Calculated properties

We ran r2SCAN meta-GGA on CaLaPtCu in Amm2 and found that its ε2^inter(3 eV) is 11 and its ε2^inter(5 eV) is 6.1. We ran r2SCAN meta-GGA on ScGa₆Al₂ in P2₁/c and found that its ε2^inter(0.5 eV) is 167, its ε2^inter(0.75 eV) is 117, its ε2^inter(1 eV) is 79, its ε2^inter(1.25 eV) is 64, its ε2^inter(1.5 eV) is 52 and its ε2^inter(2 eV) is 32. We ran r2SCAN meta-GGA on KLiSn in I4/mmm and found that its ε2^inter(3 eV) is 11 and its ε2^inter(5 eV) is 3.6. When RaTl₃ in P6₃/mmc is calculated with r2SCAN meta-GGA, the ε2^inter(0.5 eV) is 33, the ε2^inter(0.75 eV) is 45, the ε2^inter(1 eV) is 34, the ε2^inter(1.25 eV) is 25, the ε2^inter(1.5 eV) is 32 and the ε2^inter(2 eV) is 20. We ran r2SCAN meta-GGA on TiW in P21/m and found that its ε2^inter(0.5 eV) is 148, its ε2^inter(0.75 eV) is 68, its ε2^inter(1 eV) is 37, its ε2^inter(1.25 eV) is 23, its ε2^inter(1.5 eV) is 18 and its ε2^inter(2 eV) is 18. We ran r2SCAN meta-GGA on Sc2Ni2Be in C2/c and found that its ε2^inter(3 eV) is 13 and its ε2^inter(5 eV) is 6.4. When Hf₄Ni₂Al₅ in P2/m is calculated with r2SCAN meta-GGA, the ε2^inter(3 eV) is 17 and the ε2^inter(5 eV) is 8.9. We ran r2SCAN meta-GGA on MgPtIn₄ in Cmcm and found that its ε2^inter(3 eV) is 11 and its ε2^inter(5 eV) is 4.3. We ran r2SCAN meta-GGA on BaPd₂BiAs in P2₁/m and found that its ε2^inter(0.5 eV) is 49, its ε2^inter(0.75 eV) is 34, its ε2^inter(1 eV) is 30, its ε2^inter(1.25 eV) is 26, its ε2^inter(1.5 eV) is 15 and its ε2^inter(2 eV) is 8.4. When Sr₃CaY₃Te₈ in R3̄m is calculated with r2SCAN+rVV10, the ε2^inter(0.5 eV) is 0.16, the ε2^inter(0.75 eV) is 0.09, the ε2^inter(1 eV) is 1.2, the ε2^inter(1.25 eV) is 0.32, the ε2^inter(1.5 eV) is 0.10 and the ε2^inter(2 eV) is 0.40. When ScIr₄B₄ in P4₂/nmc is calculated with r2SCAN meta-GGA, the ε2^inter(0.5 eV) is 33, the ε2^inter(0.75 eV) is 33, the ε2^inter(1 eV) is 23, the ε2^inter(1.25 eV) is 20, the ε2^inter(1.5 eV) is 21 and the ε2^inter(2 eV) is 21. We ran r2SCAN meta-GGA on Ti₆ON in P3̄1c and found that its ε2^inter(3 eV) is 14 and its ε2^inter(5 eV) is 8.3. We ran r2SCAN meta-GGA on Co2ZnSi in Fm-3m and found that its ε2^inter(0.5 eV) is 17, its ε2^inter(0.75 eV) is 22, its ε2^inter(1 eV) is 25, its ε2^inter(1.25 eV) is 23, its ε2^inter(1.5 eV) is 20 and its ε2^inter(2 eV) is 16. We ran r2SCAN meta-GGA on La₈O₅N₃ in R3̄m and found that its ε2^inter(0.5 eV) is 9.6, its ε2^inter(0.75 eV) is 2.7, its ε2^inter(1 eV) is 1.0, its ε2^inter(1.25 eV) is 0.43, its ε2^inter(1.5 eV) is 0.22 and its ε2^inter(2 eV) is 0.27. We ran r2SCAN meta-GGA on Ru2Pt in P-3m1 and found that its ε2^inter(0.5 eV) is 132, its ε2^inter(0.75 eV) is 101, its ε2^inter(1 eV) is 82, its ε2^inter(1.25 eV) is 66, its ε2^inter(1.5 eV) is 72 and its ε2^inter(2 eV) is 37. When Rh₆AuIn₅ in Cmmm is calculated with r2SCAN meta-GGA, the ε2^inter(0.5 eV) is 37, the ε2^inter(0.75 eV) is 27, the ε2^inter(1 eV) is 27, the ε2^inter(1.25 eV) is 25, the ε2^inter(1.5 eV) is 23 and the ε2^inter(2 eV) is 21. We ran r2SCAN meta-GGA on CaCu₃Ge in Cmcm and found that its ε2^inter(0.5 eV) is 86, its ε2^inter(0.75 eV) is 57, its ε2^inter(1 eV) is 49, its ε2^inter(1.25 eV) is 31, its ε2^inter(1.5 eV) is 19 and its ε2^inter(2 eV) is 14. When Ba₂In₂Bi₂As in C2/m is calculated with r2SCAN+rVV10, the ε2^inter(3 eV) is 12 and the ε2^inter(5 eV) is 6.2. When Hf2Zr3In3 in Immm is calculated with r2SCAN meta-GGA, the ε2^inter(0.5 eV) is 63, the ε2^inter(0.75 eV) is 43, the ε2^inter(1 eV) is 37, the ε2^inter(1.25 eV) is 29, the ε2^inter(1.5 eV) is 27 and the ε2^inter(2 eV) is 21. We ran r2SCAN meta-GGA on LaRhZn in C2/m and found that its ε2^inter(3 eV) is 15 and its ε2^inter(5 eV) is 7.7. We ran r2SCAN meta-GGA on Ca₃ScSn₁₂ in P4/mmm and found that its ε2^inter(0.5 eV) is 154, its ε2^inter(0.75 eV) is 110, its ε2^inter(1 eV) is 84, its ε2^inter(1.25 eV) is 52, its ε2^inter(1.5 eV) is 39 and its ε2^inter(2 eV) is 21. We ran r2SCAN meta-GGA on Sc₄Ru₂Zn in R3̄m and found that its ε2^inter(3 eV) is 16 and its ε2^inter(5 eV) is 10. We ran r2SCAN meta-GGA on RhRuSe4 in P21/c and found that its ε2^inter(0.5 eV) is 32, its ε2^inter(0.75 eV) is 19, its ε2^inter(1 eV) is 8.9, its ε2^inter(1.25 eV) is 5.7, its ε2^inter(1.5 eV) is 3.5 and its ε2^inter(2 eV) is 14. We ran r2SCAN meta-GGA on HfIrZn₁₁ in C2/m and found that its ε2^inter(0.5 eV) is 97, its ε2^inter(0.75 eV) is 67, its ε2^inter(1 eV) is 47, its ε2^inter(1.25 eV) is 34, its ε2^inter(1.5 eV) is 28 and its ε2^inter(2 eV) is 19. We ran r2SCAN meta-GGA on Sc3Ag2Al7 in R-3m and found that its ε2^inter(0.5 eV) is 43, its ε2^inter(0.75 eV) is 23, its ε2^inter(1 eV) is 28, its ε2^inter(1.25 eV) is 32, its ε2^inter(1.5 eV) is 30 and its ε2^inter(2 eV) is 28. When La₂PtSn₄ in Amm2 is calculated with r2SCAN meta-GGA, the ε2^inter(0.5 eV) is 41, the ε2^inter(0.75 eV) is 24, the ε2^inter(1 eV) is 21, the ε2^inter(1.25 eV) is 19, the ε2^inter(1.5 eV) is 22 and the ε2^inter(2 eV) is 22. When BaCaPdAg in R3m is calculated with r2SCAN meta-GGA, the ε2^inter(0.5 eV) is 30, the ε2^inter(0.75 eV) is 24, the ε2^inter(1 eV) is 25, the ε2^inter(1.25 eV) is 25, the ε2^inter(1.5 eV) is 18 and the ε2^inter(2 eV) is 8.8. When ZrTaPd₄ in Cmmm is calculated with r2SCAN meta-GGA, the ε2^inter(3 eV) is 21 and the ε2^inter(5 eV) is 12. When KThPt₂Sb₂ in P3̄m1 is calculated with r2SCAN+rVV10, the ε2^inter(0.5 eV) is 14, the ε2^inter(0.75 eV) is 7.2, the ε2^inter(1 eV) is 21, the ε2^inter(1.25 eV) is 16, the ε2^inter(1.5 eV) is 11 and the ε2^inter(2 eV) is 12. We ran r2SCAN meta-GGA on Ca₂PtAu₃Al₄ in P4̄m2 and found that its ε2^inter(3 eV) is 6.0 and its ε2^inter(5 eV) is 5.6. When SrMgZnSn₂ in I4̄m2 is calculated with r2SCAN meta-GGA, the ε2^inter(0.5 eV) is 21, the ε2^inter(0.75 eV) is 11, the ε2^inter(1 eV) is 11, the ε2^inter(1.25 eV) is 12, the ε2^inter(1.5 eV) is 24 and the ε2^inter(2 eV) is 24. We ran r2SCAN meta-GGA on L21 YbPd₂Sn and found that its ε2^inter(3 eV) is 7.5 and its ε2^inter(5 eV) is 8.2.